We ran HSE on CoGaNi<sub>2</sub> (P4/mmm, tetragonal) (remark: doubtful; without LO-TO splitting) and found that its ω<sub>max</sub>(Γ) is 274 cm-1.

When CsRbO2 (C2/c) is calculated with GGA-PBEsol, the average electron effective mass is 1.01 m0.

We ran DFT-LDA on Ge<sub>2</sub>V (I4/mmm, tetragonal) and found that its min. optical phonon freq. at Γ (imag. as negative) is 174.2 cm-1.

When ordered Mg<sub>0.4</sub>Zn<sub>0.6</sub>Se<sub>0.6</sub>Te<sub>0.4</sub> (R3m, rhombohedral) is calculated with HSE (remark: doubtful: two programs disagree under PBEsol), the lattice constant c is 52.18 Å.

When ordered Hf<sub>0.5</sub>Zr<sub>0.5</sub>Ir (Cmcm, orthorhombic) is calculated with r²SCAN, the electric field gradient (EFG) V<sub>zz</sub> at zirconium nuclei is 3.31 ×10²¹ V/m² and the EFG asymmetry parameter η at the Zr site is 0.37.

When RbTlIn2Br8 (I-4) is calculated with r²SCAN+rVV10, the conduction-band effective mass parallel to the ab plane is 0.83 m0 and the electron effective mass along c is 1.5 m0.

When CuO<sub>8</sub>S<sub>2</sub>Sn (P-1, triclinic) is calculated with r²SCAN+U, the maximum sphere-projected spin moment is 0.78 μ_B.

We ran HSE on substitutional P on the Si site in BeCu<sub>2</sub>Se<sub>4</sub>Si (I-42m, tetragonal) and found that its charge-state transition level (+1/0) referenced to the VBM is 0.61 eV, its charge-state transition level (+1/0) under the CBM is 1.09 eV, its charge-state transition level (0/-1) referenced to the VBM is 0.91 eV and its charge-state transition level (0/-1) under the CBM is 0.79 eV.

We ran r²SCAN on CaCu<sub>6</sub>Ge<sub>2</sub> (P4/mmm, tetragonal) and found that its average Bader volume per Ca atom is 13.5 Å³, its average Bader volume per Cu atom is 13.0 Å³ and its average Bader volume per Ge atom is 20.4 Å³.

We ran r²SCAN, from the Fermi surface on Au<sub>2</sub>SbSn (P-6m2, hexagonal) and found that its mean plasma frequency is 6.62 eV.

When a neutral Hf-on-Mg antisite in Mg4HfSnO8 (F-43m) (28-atom cell) is calculated with HSE, the calculated largest energy gap near the Fermi level is 2.847 eV and the calculated energy gap between occupied and unoccupied states is 1.182 eV.

When electron transport in CdS (R3m, rhombohedral) is calculated with r²SCAN with spin–orbit coupling, the S (900 K, doping 1e+18 cm⁻³) is -410 μV/K, the S (900 K, doping 1e+19 cm⁻³) is -221 μV/K and the S (900 K, doping 1e+20 cm⁻³) is -78 μV/K.

We ran DFT-LDA on RuAgZn2 (P4/mmm) (on the lattice of RuCuZn2) and found that its min. optical phonon freq. at Γ (imag. as negative) is 147.5 cm-1.

We ran r²SCAN on Ir<sub>2</sub>MgRhSn<sub>2</sub>Y<sub>3</sub> (Amm2, orthorhombic) and found that its bare conduction-electron plasma energy E<sub>p</sub> is 3.13 eV, its minimum unscreened ħω_p over polarizations is 1.97 eV, its lowest plasmon energy is 14.69 eV, its total solar absorptance of an opaque surface is 44 %, its visible light transmittance of a 10 nm film is 26 % and its energy width ΔE of the hyperbolic window is 0.00 eV.

When AuNV<sub>3</sub> (Pm-3m, cubic) is calculated with r²SCAN, the ε″ (interband, 0.5 eV) is 50, the ε″ (interband, 0.75 eV) is 29, the ε″ (interband, 1 eV) is 27, the ε″ (interband, 1.25 eV) is 29, the ε″ (interband, 1.5 eV) is 25 and the ε″ (interband, 2 eV) is 26.

We ran r²SCAN on CoNi<sub>3</sub>Pt (P2<sub>1</sub>/m, monoclinic) and found that its shear modulus is 62.0 GPa, its elastic modulus is 170 GPa, its Poisson's ratio (μ) is 0.37, its theoretical density is 12.2 g/cm^3, its modulus of hydrostatic compression is 220 GPa and its universal elastic anisotropy index is 0.78.

We ran r²SCAN with HSE06 band edges on interstitial N in ZnWN2 (P63/mmc) (in equilibrium with the phases into which the crystal would decompose) (remark: further charges may be stable) and found that its formation energy in the 0 charge state with the Fermi level at the valence band maximum is 3.84 eV and its formation energy in the -1 charge state with the Fermi level at the valence band maximum is 3.85 eV.

When BaAuBi (P63/mmc) is calculated with r²SCAN+rVV10, the absolute value of the nuclear quadrupole coupling constant of bismuth is 646 MHz and the frequency of the uppermost Bi NQR line is 108 MHz.

We ran HISS on a sheet of GaAlSeS (two layers, turned 180°, Se over Se) and found that its calculated direct band gap is 3.304 eV.

When ordered Hg<sub>0.5</sub>Zn<sub>0.5</sub>Se<sub>0.5</sub>S<sub>0.5</sub> (Cc, monoclinic) (+1.2% [010] uniaxial strain) is calculated with MACE-MPA-0 (machine-learned potential), the min. optical phonon freq. at Γ (imag. as negative) is 34.58 cm-1.

We ran r²SCAN on Ir<sub>3</sub>MnZn<sub>2</sub> (Cmmm, orthorhombic) and found that its bulk modulus K is 233 GPa.

We ran r²SCAN+rVV10 on CdCsSe<sub>3</sub>Tb (Cmcm, orthorhombic) (at T = 300 K) and found that its a-axis lattice thermal conductivity is 2.0 W/(m K), its lattice thermal conductivity along the b axis is 0.60 W/(m K) and its LTC along the c-axis is 1.4 W/(m K).

When amorphous Ti71La17Hf12 oxide is calculated with r²SCAN+rVV10 (remark: a learned potential made the glass), the density (d) is 5.169 g/cm^3, the Young's modulus E is 109.927 GPa, the mean cation coordination number is 6.188, the average bond distance is 2.097 Å and the formation energy per atom (E<sub>form</sub>) is -3.467 eV atom⁻¹.

When SbTe<sub>2</sub>Ti<sub>2</sub> (R-3m, rhombohedral) is calculated with r²SCAN+rVV10, the electric field gradient (EFG) V<sub>zz</sub> at titanium nuclei is -1.29 ×10²¹ V/m², the EFG asymmetry parameter η at the Ti site is 0.00, the absolute value of the nuclear quadrupole coupling constant of titanium is 7.69 MHz, the frequency of the uppermost Ti NQR line is 1.65 MHz, the electric field gradient (EFG) V<sub>zz</sub> at antimony nuclei is -5.41 ×10²¹ V/m² and the EFG asymmetry parameter η at the Sb site is 0.00.